DFT results

## ScRuIr2B in P4/mmm
r²SCAN results
hull distance: 87 meV atom⁻¹
cohesive energy: 6.81 eV/atom
density of states at the Fermi energy: 0.27 per eV per atom
unenhanced Sommerfeld coefficient γ: 3.25 mJ/(mol K²)
ρ: 13.01 g/cm3
formation enthalpy with spin-orbit coupling: -0.640 eV/atom

## ZrTi₂ in Cmcm, #63
r²SCAN results
hull distance: 73 meV atom⁻¹
cohesive energy: 4.95 eV/atom
density of states at the Fermi energy: 0.85 per eV per atom
unenhanced Sommerfeld coefficient γ: 6.00 mJ/(mol K²)
ρ: 5.34 g/cm3

## Ba₂CaGa₂ in R-3m, #166
r²SCAN results
hull distance: 49 meV atom⁻¹
cohesive energy: 2.74 eV/atom
density of states at the Fermi energy: 0.46 per eV per atom
unenhanced Sommerfeld coefficient γ: 5.45 mJ/(mol K²)
ρ: 4.41 g/cm3

## Y₆Ru₂In in Immm, #71
r²SCAN results
hull distance: 4 meV atom⁻¹
cohesive energy: 4.81 eV/atom
density of states at the Fermi energy: 0.86 per eV per atom
unenhanced Sommerfeld coefficient γ: 18.18 mJ/(mol K²)
ρ: 5.99 g/cm3

## Ba8Sr6Ni in R-3
r²SCAN results
hull distance: 18 meV atom⁻¹
cohesive energy: 2.12 eV/atom
density of states at the Fermi energy: 0.84 per eV per atom
unenhanced Sommerfeld coefficient γ: 29.7 mJ/(mol K²)
ρ: 3.16 g/cm3

## FeCo5Ga2 in I4/mmm
r²SCAN results
hull distance: 40 meV atom⁻¹
cohesive energy: 4.38 eV/atom
density of states at the Fermi energy: 0.37 per eV per atom
unenhanced Sommerfeld coefficient γ: 7.04 mJ/(mol K²)
ρ: 8.78 g/cm3

## Cr2Pd6Pt in Fmmm
r²SCAN results
hull distance: 18 meV atom⁻¹
cohesive energy: 4.30 eV/atom
density of states at the Fermi energy: 1.06 per eV per atom
unenhanced Sommerfeld coefficient γ: 22.59 mJ/(mol K²)
ρ: 11.74 g/cm3
formation enthalpy with spin-orbit coupling: -0.160 eV/atom

## Ba2Pd17 in R-3m
r²SCAN results
hull distance: 23 meV atom⁻¹
cohesive energy: 4.09 eV/atom
density of states at the Fermi energy: 1.21 per eV per atom
unenhanced Sommerfeld coefficient γ: 54.1 mJ/(mol K²)
ρ: 10.32 g/cm3